DFT results

| crystal | space group | case | functional | remark | result |
|---|---|---|---|---|---|
| Co₃Fe | P4/mmm, #123 | - | PBEsol | - | plasma energy (carriers by spin, majority) 5.1 eV; states at Fermi level (carriers by spin, majority) 0.19 per eV per atom; electron phonon coupling lambda (carriers by spin, majority) 0.13; transport electron phonon coupling (carriers by spin, majority) 0.10; plasma energy (carriers by spin, minority) 4.2 eV; states at Fermi level (carriers by spin, minority) 0.88 per eV per atom |
| As₂GaGeK | R3m, #160 | - | r2SCAN+rVV10 | - | net magnetic moment 0.0 μB per atom |
| Co₅Ni | P4/mmm, #123 | same cell size and shape as Rh₅Ni | HSE06 | doubtful: the run may have ended in a false, metastable or unconverged electronic or spin state | lowest optical phonon at the zone centre (negative if imaginary) -130.5 cm⁻¹ |
| K2MgH4 | I4/mmm | at 300 K | r²SCAN | - | frequency below which heat is carried in 100 nm grains (50%) 75 cm-1; frequency below which heat is carried in 100 nm grains (90%) 214 cm-1 |
| Fe8Ga | I4/mmm | - | r²SCAN | - | nearest neighbours (Fe–Fe) 2.44 Å; nearest neighbours (Fe–Ga) 2.52 Å |
| SrCo(PO4)2 | P-1 | - | r2SCAN+U | - | energy above hull 161 meV/atom; density 3.52 g/cm³ |
| Bi₂In₆Pd | P6̄2m, #189 | - | r2SCAN+rVV10 | - | absorption of a small sphere in water (400 to 700 nm) 9.0 μm²/μm³; absorption of a small sphere in water (700 to 1350 nm) 2.3 μm²/μm³ |
| Co3Ni | Pm-3m | (100) surface, ending in CoNi over 2 Co and, on the other side, ending in 2 Co over CoNi | r²SCAN | - | mean surface energy 2.51 J/m²; mean tensile surface stress averaged over directions 1.8 N/m |
| La₂S₅Sn | Pbam, #55 | Sb_Sn | r2SCAN with HSE06 band edges | - | zero phonon line (hole capture at charge 0) 0.40 eV; relaxation energy (hole capture at charge 0) 0.27 eV; mean phonon energy (hole capture at charge 0) 24 meV; lower bound on the Huang Rhys factor (hole capture at charge 0) 11.1; classical barrier to nonradiative capture (hole capture at charge 0) 0.02 eV |
| C₈H₁₆CuIN₄S₂ | C2/c, #15 | - | r2SCAN+rVV10 | - | quadrupole coupling size (S) 35.4 MHz; highest NQR line (S) 17.8 MHz; field gradient Vzz (I) 20.6 ×10²¹ V/m²; field gradient's asymmetry (I) 0.13; quadrupole coupling size (I) 343 MHz; highest NQR line (I) 103 MHz |
| FeIr₂Ni | P4/mmm, #123 | - | r²SCAN | - | states at Fermi level with spin-orbit coupling 0.74 per eV per atom; cohesive energy with spin-orbit coupling 5.59 eV/atom |
| F₁₁NaTiZr₂ | C2/m, #12 | - | r2SCAN+U | - | bulk modulus 68 GPa |